Calculated properties

According to r²SCAN, H₄Mg₂Pd (space group Pnma, No. 62) (non-spin-polarized) has a formation energy from the elements of -0.23 eV per atom.

According to r²SCAN+rVV10, AsLa₂Si (space group Cmcm, No. 63) has a V_zz(Si) of -4.27 ×10²¹ V/m², an asymmetry parameter of the electric field gradient at Si of 0.49, a V_zz(As) of -0.55 ×10²¹ V/m², an asymmetry parameter of the electric field gradient at As of 0.57, an absolute value of the nuclear quadrupole coupling constant of arsenic of 4.14 MHz and a highest ν_NQR(As) of 2.18 MHz.